Calculated properties

crystal & space group & system & method & CRTA Seebeck coefficient α at 600 K for 10¹⁹ cm⁻³ electron doping [μV K⁻¹] & conductivity mass of electrons (n = 10¹⁹ cm⁻³, T = 600 K) [mₑ] & Fermi surface complexity factor at an electron concentration of 10¹⁹ cm⁻³ and 600 K & power factor S²σ at optimal electron doping at 600 K for a relaxation time of 10 fs [μW/(cm K²)] & peak thermoelectric power factor (PF) for electrons along the most favorable axis at 600 K with a constant relaxation time of 10 fs [μW/(cm K²)] & n-type PF_best/PF_worst at 600 K and the optimal doping for the best axis \\
\hline
SnGa4Sb2Te & #121 & temperature: 600, bands: hse06, doping: 19 & Boltzmann transport at a constant relaxation time (r2SCAN's bands fitted to HSE06's, with spin-orbit coupling) & -232 & 0.12 & 3.7 & 35.9 & 36.3 & 1.0 \\